Computed values

[r²SCAN+U] BaY2CoO5 (space group No. 71): cell volume (18 atoms) = 249.7 Å³, volume per atom = 13.87 Å³
[DFT-PBE] Au2Si (space group Fd-3m): volume of the unit cell = 467.2 Å³, number of formula units Z = 8